According to r2SCAN, TiCoNiZn (F-43m) has a unit cell volume (Z = 4) of 193.1 Å³.
At the MACE-MPA-0 (machine-learned potential) level, Sr2HfTiO6 (C2/m) shows a unit cell volume of 261.6 Å³ and a number of formula units Z of 2.
According to vdW-DF3-opt1, PbS (Pm-3m) has a unit cell volume of 46.93 Å³ and a number of formula units Z of 1.
According to r2SCAN, rubidium barium plutonium oxide (Rb₂BaPu₂O₇) (#139) has a unit cell volume (24 atoms) of 427.4 Å³.
At the r2SCAN+rVV10 level, Zn₂Sn₂SbP₃ (#5) shows a unit cell volume of 388.8 Å³, a number of atoms in the cell of 16 and a volume per atom of 24.30 Å³.
According to r2SCAN+rVV10, potassium indium chloride (KInCl₃) (#147) has a unit cell volume (Z = 4) of 578.8 Å³.
At the SevenNet-l3i5+D3(BJ) (machine-learned potential) level, GeSi₅C₆ (#156) shows a unit cell volume of 126.8 Å³, a number of atoms in the cell of 12 and a volume per atom of 10.57 Å³.
According to r2SCAN+D3(BJ), Ta2Se (P4/nmm) has a unit cell volume (6 atoms) of 112.3 Å³.
At the rev-vdW-DF2 level, SnNbSe2Te2 (P3m1) shows a unit cell volume (6 atoms) of 166.3 Å³.
At the HSE06 level, the Zr-Ti-Au compound Zr₂TiAu (#123) shows a unit cell volume of 80.03 Å³, a number of atoms in the cell of 4 and a volume per atom of 20.01 Å³.
At the PBEsol level, Ge₅Si₇ (#8) shows a unit cell volume (24 atoms) of 504.8 Å³.
According to r2SCAN, erbium cobalt boride (ErCo₃B₂) (#191) has a unit cell volume of 63.36 Å³ and a number of atoms in the cell of 6.
According to r2SCAN+D3(BJ), C₁₈H₄F₄N₄S₄ (#2) has a unit cell volume of 407.8 Å³, a number of atoms in the cell of 34 and a volume per atom of 11.99 Å³.
At the MACE-MPA-0 (machine-learned potential) level, the Sc-Ag-Zn compound Sc₅Ag₄Zn (#123) shows a unit cell volume (10 atoms) of 201.1 Å³.
According to MACE-MPA-0 (machine-learned potential), the Mn-Fe-Ni compound MnFe₄Ni₅ (#83) has a unit cell volume (Z = 1) of 114.6 Å³.
At the r2SCAN level, tantalum thallium carbide (Ta₇Tl₂C₆) (#164) shows a unit cell volume (15 atoms) of 200.4 Å³ and a volume per atom of 13.36 Å³.
At the PET-OMat-S (machine-learned potential) level, La3AlB (Pm-3m) shows a unit cell volume (Z = 1) of 147.7 Å³.
At the HSE06 level, the Nb-Pt compound Nb₇Pt (#139) shows a unit cell volume of 277.4 Å³ and a number of atoms in the cell of 16.
At the r2SCAN+rVV10 level, zirconium titanium oxide (Zr₃TiO) (#221) shows a unit cell volume of 89.00 Å³, a number of formula units Z of 1 and a volume per atom of 17.80 Å³.
According to SevenNet-0 (machine-learned potential), the Ag-Cu-Al compound AgCuAl₂ (#187) has a unit cell volume of 62.21 Å³ and a number of atoms in the cell of 4.
At the PBEsol level, LaB₂C₄ (#9) shows a unit cell volume of 331.2 Å³ and a number of formula units Z of 4.
According to PBEsol, cobalt chromium gallium oxide (Co₂CrGaO₆) (#146) has a unit cell volume (hexagonal axes, 30 atoms) of 268.9 Å³.
At the optB86b-vdW level, tungsten sulfide (WS₂) (#194) shows a unit cell volume of 107.9 Å³, a number of atoms in the cell of 6 and a volume per atom of 17.99 Å³.
According to r2SCAN+rVV10, potassium gold telluride (KAuTe) (#194) has a unit cell volume of 182.2 Å³, a number of atoms in the cell of 6 and a volume per atom of 30.36 Å³.
At the r2SCAN level, Mg₂CdTeSe₂ (#36) shows a unit cell volume of 701.5 Å³ and a number of formula units Z of 4.
According to r2SCAN+rVV10, copper niobium oxide (Cu₃Nb₂O₈) (#2) has a unit cell volume of 147.3 Å³, a number of atoms in the cell of 13 and a volume per atom of 11.33 Å³.
According to r2SCAN, Ag3Au5 (Amm2) has a unit cell volume (Z = 2) of 279.4 Å³.
At the r2SCAN level, barium selenide (BaSe₃) (#113) shows a unit cell volume of 231.9 Å³ and a number of atoms in the cell of 8.
At the EAM (force field) level, the Fe-Pt-Ni compound FePt₃Ni₃ (#160) shows a unit cell volume (hexagonal axes, 21 atoms) of 265.1 Å³ and a volume per atom of 12.62 Å³.
At the revPBE level, V₂GeC (#194) shows a unit cell volume (Z = 2) of 96.80 Å³.
According to PBEsol, AgCu4Al5 (Cm) has a unit cell volume of 286.1 Å³ and a number of atoms in the cell of 20.
At the HSE06+D3 level, rubidium copper cadmium telluride (RbCuCdTe₂) (#62) shows a unit cell volume (Z = 4) of 557.4 Å³.